Task: estimate the r2SCAN meta-GGA result for NbV4Pt5 (#123).
Answer: unit-cell volume (Z = 1) 144.3 Å³ and volume per atom 14.43 Å³

Task: estimate the r2SCAN meta-GGA result for RbCu4Se3 (#123).
Answer: cell volume (8 atoms) 161.1 Å³